## ordered Sr0.5Ca0.5Te (space group P4/mmm), T = 300 K
r2SCAN+rVV10 results
cubic forces at classical thermal displacements percent of harmonic: 19
four phonon percent of heat carrying phonons scattering: 12
tunnelling percent of conductivity: 1